MgInGaO4 (space group Imma), Zn substituting for In, 1 in 4 / SevenNet-l3i5 (machine-learned potential) / substitution energy 1.70 eV
Pm-3m BaSnO3(110) on P21/c As2Se3(010), fit 2 / r²SCAN+rVV10 / work of separation 0.711 J/m² / shortest distance across 1.83 Å / interface dipole -0.163 eV